Formula & Space group & System & Theory & Result \\
\hline
cubic Mn$_{2}$NiGa & - & - & DFT-r2SCAN & wavelength of the dip in R(λ) 540 nm; dip reflectivity R$_{dip}$ 41 % \\
SrHf0.25Ti0.75O3/BiScO3 on BiScO3(001) & - & - & a dielectric-dependent hybrid+SOC & band offset VBM(SrHf$_{0.25}$Ti$_{0.75}$O$_{3}$) − VBM(BiScO$_{3}$) -0.776 eV; calculated band gap E$_{g}$ of SrHf$_{0.25}$Ti$_{0.75}$O$_{3}$ 3.689 eV; calculated band gap E$_{g}$ of BiScO$_{3}$ 3.488 eV \\
Dy$_{2}$OS$_{2}$ & Pnma, No. 62 & at 600 K & DFT-r2SCAN & upper cut-off frequency enclosing 50% of the integrated spectral thermal conductivity κ(ω) 43 cm^-1; upper cut-off frequency enclosing 90% of the integrated spectral thermal conductivity κ(ω) 135 cm^-1 \\
RbZn$_{4}$(BO$_{3}$)$_{3}$ & P2/c, No. 13 & N$_{\mathrm{O}}$ center, site 4g at 0.27 0.3 0.04, in the growth that favours it most & r2SCAN with HSE06 band edges & formation energy E$_{f}$ of the defect with charge +1 for a Fermi level at the top of the valence band 1.64 eV; formation energy E$_{f}$ of the defect with charge 0 for a Fermi level at the top of the valence band 2.42 eV; formation energy E$_{f}$ of the defect with charge -1 for a Fermi level at the top of the valence band 4.67 eV \\